Simulation summary

1. F6 Hg3 Mn1 O2 (space group #164): r²SCAN+SOC MCA constant -0.039 MJ/m³, MCA energy -0.046 meV per magnetic atom